Simulation summary

We ran r²SCAN+rVV10 on RbHg2Se2I (Cmcm, orthorhombic) and found that its 4p orbital population per Rb atom (occupied states) is 6.0, its VBM-referenced center of mass of the occupied Rb 4p partial DOS is -9.79 eV, its 5d orbital population per Hg atom (occupied states) is 9.9, its VBM-referenced center of mass of the occupied Hg 5d partial DOS is -6.24 eV, its 4p orbital population per Se atom (occupied states) is 4.9 and its 5p orbital population per I atom (occupied states) is 5.8. When Co3Ir (P-6m2, hexagonal) is calculated with r²SCAN, the 3d orbital population per Co atom (occupied states) is 7.7, the Co 3d-band center vs. EF (occupied states) is -2.66 eV, the 5d orbital population per Ir atom (occupied states) is 8.0 and the Ir 5d-band center vs. EF (occupied states) is -3.73 eV. When La5RuGa2 (Pbam, orthorhombic) is calculated with r²SCAN, the 4s orbital population per Ga atom (occupied states) is 1.2, the Ga 4s-band center vs. EF (occupied states) is -5.63 eV, the 4p orbital population per Ga atom (occupied states) is 2.2 and the Ga 4p-band center vs. EF (occupied states) is -1.00 eV. We ran r²SCAN+rVV10 on C8H18N2NiP2S2 (P21/c) and found that its 2p orbital population per N atom (occupied states) is 3.8, its VBM-referenced center of mass of the occupied N 2p partial DOS is -4.95 eV, its 1s orbital population per H atom (occupied states) is 0.6, its VBM-referenced center of mass of the occupied H 1s partial DOS is -5.89 eV, its 3d orbital population per Ni atom (occupied states) is 8.7 and its VBM-referenced center of mass of the occupied Ni 3d partial DOS is -1.50 eV. When BaPtAgSb2 (P4/nmm) is calculated with r²SCAN+rVV10, the 5p orbital population per Ba atom (occupied states) is 6.0, the Ba 5p-band center vs. EF (occupied states) is -13.60 eV, the 5d orbital population per Pt atom (occupied states) is 9.1, the Pt 5d-band center vs. EF (occupied states) is -3.68 eV, the 4d orbital population per Ag atom (occupied states) is 9.8 and the Ag 4d-band center vs. EF (occupied states) is -4.83 eV. We ran r²SCAN on La2Ni5Cu5 (Pmmm, orthorhombic) and found that its 3d orbital population per Cu atom (occupied states) is 9.7 and its Cu 3d-band center vs. EF (occupied states) is -3.17 eV. When Sr2YZrAs4 (P2/m) is calculated with r²SCAN+rVV10, the 4d orbital population per Y atom (occupied states) is 2.0, the 4d orbital population per Zr atom (occupied states) is 2.7, the 4s orbital population per As atom (occupied states) is 1.7, the As 4s-band center vs. EF (occupied states) is -9.68 eV, the 4p orbital population per As atom (occupied states) is 4.2 and the As 4p-band center vs. EF (occupied states) is -1.56 eV. We ran r²SCAN+rVV10 on C7H7N2O8Pr (P-1, triclinic) and found that its 5d orbital population per Pr atom (occupied states) is 1.1, its VBM-referenced center of mass of the occupied Pr 5d partial DOS is -3.32 eV, its 2p orbital population per C atom (occupied states) is 2.3, its VBM-referenced center of mass of the occupied C 2p partial DOS is -5.55 eV, its 2p orbital population per O atom (occupied states) is 4.7 and its VBM-referenced center of mass of the occupied O 2p partial DOS is -3.08 eV.